First-principles data

trigonal Zr₂PON (space group P3m1); r2SCAN+rVV10; volume of the conventional unit cell: 71.65 Å³; number of atoms in the cell: 5; volume per atom: 14.33 Å³
CaNiF4 (space group I4/mcm); r2SCAN+U; volume of the conventional unit cell (24 atoms): 296.9 Å³; volume per atom: 12.37 Å³
trigonal CdZnSSe (space group P3m1); PET-OMAD-S (machine-learned potential); unit-cell volume: 94.13 Å³; number of formula units Z: 1
Ca4SbSe2Cl (space group I4/mmm); BLYP; conventional cell volume: 468.3 Å³; number of formula units Z: 2